DFT results

PtPdNiGa [#47] was studied in HISS, where its calculated band gap E$_{g}$ equals 0.00 eV.
Within r²SCAN+rVV10, c-BN(110)/PbZrO$_{3}$(100) is found to have a work per unit area to separate the interface into two free surfaces of 0.639 J/m^2, a closest atomic contact across the interface of 1.42 Å and an interface dipole Δ of 0.630 eV.
A disordered solid solution of Sn$_{0.762}$Mo$_{0.238}$S$_{2}$ [#164] was studied in r²SCAN+rVV10, where its mixing energy per atom (ΔE$_{mix}$) equals 35.3 meV per atom, its enthalpic interaction parameter equals 0.583 eV per shared site, its net spin moment m$_{s}$ equals 0.03 μB per atom, its ρ$_{calc}$ equals 4.39 g/cc and its V/V$_{Vegard}$ − 1 equals 2.6 %.
Within HSE06+D3(BJ), γ-InSe [#160] (-2% biaxial strain in the (0001) plane) is found to have a cell volume per atom of 27.4 Å^3/atom.
Within HSE06, C$_{14}$H$_{18}$Cl$_{2}$N$_{2}$O$_{2}$ [#2] is found to have a calculated min. direct gap of 3.84 eV and a calculated fundamental gap including spin–orbit effects of 3.81 eV.
YNi$_{2}$In$_{3}$ [#191] was studied in r2SCAN, where its Re ε$_{r}$ at 633 nm wavelength equals 4.3 and its Im(ε) at 633 nm equals 17.
Within r2SCAN, PbInIO$_{6}$ [#149] is found to have a V$_{zz}$ at the I nucleus of 2.27 ×10²¹ V/m², an EFG asymmetry (I) of 0.00, a magnitude of C$_{Q}$(I) of 37.7 MHz, a highest pure quadrupole resonance frequency of iodine of 11.3 MHz, a V$_{zz}$ at the O nucleus of 14.1 ×10²¹ V/m² and an EFG asymmetry (O) of 0.49.
Y6As2P3Te [C2/m] was studied in MACE-MPA-0 (machine-learned potential), where its bulk modulus B$_{0}$ equals 81 GPa.
Within r²SCAN + spin-orbit coupling, n-type carriers in C$_{2}$H$_{4}$N$_{8}$O$_{2}$Rb$_{2}$ [#14] (remark: The electrons are so heavy that they may hop rather than move in bands, which the calculation assumes) is found to have a peak relaxation-time-normalized power factor at 300 K of 5.7 ×10¹⁰ W/(m K² s), a peak relaxation-time-normalized power factor at 600 K of 6.8 ×10¹⁰ W/(m K² s) and a peak relaxation-time-normalized power factor at 900 K of 6.3 ×10¹⁰ W/(m K² s).
Aluminum replacing silicon in C40 CrSi$_{2}$ [#180] (in the growth that favours it most) was studied in r²SCAN with HSE06 band edges (remark: further charges may be stable), where its formation energy with the Fermi level at midgap equals -0.31 eV.
CuSe$_{2}$(101)/PtGeSe(010) was studied in r²SCAN+rVV10 with HSE06 band edges (remark: this method failed a lab check: a barrier's change between two metals on one substrate), where its φ$_{Bn}$ equals 0.51 eV and its φ$_{Bp}$ equals 0.39 eV.
Nitrogen replacing oxygen in SrY$_{2}$Si$_{3}$O$_{10}$ [#2] (site 2i at 0.24 0.89 0.49) was studied in r²SCAN with HSE06 band edges, where its zero-phonon line energy E$_{ZPL}$ for capture of an electron by the defect with charge 0 equals 4.13 eV, its Franck-Condon shift d$_{FC}$ for capture of an electron by a center of charge 0 equals 1.44 eV, its mean phonon energy ħω for electron capture at q = 0 equals 81 meV, its lower-bound estimate of the Huang–Rhys parameter S for electron trapping in charge state 0 equals 17.8, its classical barrier for nonradiative electron capture in the 0 charge state equals 1.25 eV and its free-to-bound emission peak (radiative electron capture, initial q = 0) equals 2.69 eV.